{"compound": "tetragonal Pb3MgSnS5", "space_group": "I4mm", "method": "LDA", "conventional cell volume [Å³]": 462.8, "number of formula units Z": 2, "volume per atom [Å³]": 23.14}
{"compound": "monoclinic Sc2TiSiO7", "space_group": "Cm", "method": "PBEsol", "conventional cell volume [Å³]": 269.3, "number of atoms in the cell": 22}
{"compound": "V2Co3Ni", "space_group": "Cmmm", "method": "r²SCAN+rVV10", "volume of the unit cell (Z = 2) [Å³]": 129.9}
{"compound": "alpha-YC2", "method": "r2SCAN", "unit-cell volume (Z = 2) [Å³]": 83.58, "volume per atom [Å³]": 13.93}